[r²SCAN+U] Y2Co(SO4)2(TeO3)2 (P-1): G = 25.4 GPa, Young's modulus = 61.7 GPa, Poisson's ratio = 0.21, crystallographic density Dx = 4.28 g/cc, bulk modulus B = 29.1 GPa, A^U = 2.2